First-principles data

## orthorhombic lithium terbium oxide LiTbO2 [Pnma, orthorhombic], holes
r²SCAN + SOC results
remark: The holes are so heavy that they may hop rather than move in bands, which the calculation assumes
highest power factor over relaxation time (300 K): 24 ×10¹⁰ W/(m K² s)
highest power factor over relaxation time (600 K): 30 ×10¹⁰ W/(m K² s)
highest power factor over relaxation time (900 K): 31 ×10¹⁰ W/(m K² s)

## tetragonal ordered Ba0.5Sr0.5HfO3 [I-42m, tetragonal], electrons
HSE06 + SOC results
highest power factor over relaxation time (300 K): 7.4 ×10¹⁰ W/(m K² s)
highest power factor over relaxation time (600 K): 28 ×10¹⁰ W/(m K² s)
highest power factor over relaxation time (900 K): 57 ×10¹⁰ W/(m K² s)

## epsilon-silver vanadium oxide [C2/m, monoclinic], holes
HSE06 + SOC results
highest power factor over relaxation time (300 K): 13 ×10¹⁰ W/(m K² s)
highest power factor over relaxation time (600 K): 15 ×10¹⁰ W/(m K² s)
highest power factor over relaxation time (900 K): 15 ×10¹⁰ W/(m K² s)

## monoclinic ordered Ba0.5Sr0.5O2 [C2/m, monoclinic], holes
HSE06 + SOC results
highest power factor over relaxation time (300 K): 15 ×10¹⁰ W/(m K² s)
highest power factor over relaxation time (600 K): 39 ×10¹⁰ W/(m K² s)
highest power factor over relaxation time (900 K): 58 ×10¹⁰ W/(m K² s)

## rhombohedral lithium yttrium selenide LiYSe2 [R-3m, rhombohedral], electrons
HSE06 + SOC results
highest power factor over relaxation time (300 K): 11 ×10¹⁰ W/(m K² s)
highest power factor over relaxation time (600 K): 31 ×10¹⁰ W/(m K² s)
highest power factor over relaxation time (900 K): 55 ×10¹⁰ W/(m K² s)

## tetragonal ordered CdTe0.5Se0.5 [P-4m2, tetragonal], holes
HSE06 + SOC results
highest power factor over relaxation time (300 K): 5.6 ×10¹⁰ W/(m K² s)
highest power factor over relaxation time (600 K): 17 ×10¹⁰ W/(m K² s)
highest power factor over relaxation time (900 K): 36 ×10¹⁰ W/(m K² s)

## MgCd3Te4 [Amm2], holes
r²SCAN + SOC results
highest power factor over relaxation time (300 K): 6.4 ×10¹⁰ W/(m K² s)
highest power factor over relaxation time (600 K): 18 ×10¹⁰ W/(m K² s)
highest power factor over relaxation time (900 K): 30 ×10¹⁰ W/(m K² s)

## NaCl-type tin selenide, holes
HSE06 + SOC results
highest power factor over relaxation time (300 K): 28 ×10¹⁰ W/(m K² s)
highest power factor over relaxation time (600 K): 77 ×10¹⁰ W/(m K² s)
highest power factor over relaxation time (900 K): 130 ×10¹⁰ W/(m K² s)

## half-Heusler YPdBi [F-43m], holes
HSE06 + SOC results
highest power factor over relaxation time (300 K): 3.5 ×10¹⁰ W/(m K² s)
highest power factor over relaxation time (600 K): 8.9 ×10¹⁰ W/(m K² s)
highest power factor over relaxation time (900 K): 15 ×10¹⁰ W/(m K² s)

## rhombohedral zinc aluminum oxide ZnAl10O16 [R3m, rhombohedral], electrons
r²SCAN + SOC results
highest power factor over relaxation time (300 K): 2.6 ×10¹⁰ W/(m K² s)
highest power factor over relaxation time (600 K): 7.3 ×10¹⁰ W/(m K² s)
highest power factor over relaxation time (900 K): 13 ×10¹⁰ W/(m K² s)

## CaGaSn [P63/mmc], electrons
r²SCAN + SOC results
remark: The undoped crystal's own electrons and holes change the coefficient by 10 μV/K or more up to 10²¹ per cm³ at 300 K, up to 10²¹ at 600 K and up to 10²¹ at 900 K, and the second set's often at heavier doping and lower temperature too. Those values hang on the overlap, and on giving electrons and holes the same relaxation time. r2SCAN can close a real gap. HSE06 gives these bands no gap
highest power factor over relaxation time (600 K): 14 ×10¹⁰ W/(m K² s)
highest power factor over relaxation time (900 K): 28 ×10¹⁰ W/(m K² s)

## GaAl2As3 [Cc], holes
HSE06 + SOC results
highest power factor over relaxation time (with a coefficient of at least 100 microvolt per K, 300 K): 8.3 ×10¹⁰ W/(m K² s)
highest power factor over relaxation time (with a coefficient of at least 100 microvolt per K, 600 K): 31 ×10¹⁰ W/(m K² s)

## Zn2P2Se6 [R-3], holes
HSE06 + SOC results
highest power factor over relaxation time (300 K): 16 ×10¹⁰ W/(m K² s)
highest power factor over relaxation time (600 K): 29 ×10¹⁰ W/(m K² s)
highest power factor over relaxation time (900 K): 38 ×10¹⁰ W/(m K² s)

## monoclinic LaAsO3 [P2_1/m, monoclinic], holes
HSE06 + SOC results
highest power factor over relaxation time (300 K): 19 ×10¹⁰ W/(m K² s)
highest power factor over relaxation time (600 K): 39 ×10¹⁰ W/(m K² s)
highest power factor over relaxation time (900 K): 53 ×10¹⁰ W/(m K² s)

## monoclinic Sb2AsSe2 [C2/m, monoclinic], holes
HSE06 + SOC results
highest power factor over relaxation time (300 K): 5.0 ×10¹⁰ W/(m K² s)
highest power factor over relaxation time (600 K): 15 ×10¹⁰ W/(m K² s)
highest power factor over relaxation time (900 K): 26 ×10¹⁰ W/(m K² s)

## orthorhombic phosphenic fluoride [P2_12_12_1, orthorhombic], electrons
r²SCAN + SOC results
highest power factor over relaxation time (300 K): 3.2 ×10¹⁰ W/(m K² s)
highest power factor over relaxation time (600 K): 8.8 ×10¹⁰ W/(m K² s)
highest power factor over relaxation time (900 K): 16 ×10¹⁰ W/(m K² s)

## trigonal barium tantalum vanadium oxide BaTaVO6 [P3, trigonal], holes
r²SCAN + SOC results
highest power factor over relaxation time (300 K): 14 ×10¹⁰ W/(m K² s)
highest power factor over relaxation time (600 K): 26 ×10¹⁰ W/(m K² s)
highest power factor over relaxation time (900 K): 28 ×10¹⁰ W/(m K² s)